Calculated properties

A neutral copper vacancy in Mn4CuAl5 (P4/mmm, #123) (40-site supercell) was studied in PBEsol+DMFT, where its largest persistent d-electron local moment in the paramagnet equals 2.629 Bohr magnetons and its largest instantaneous d-shell magnetic moment equals 3.000 Bohr magnetons.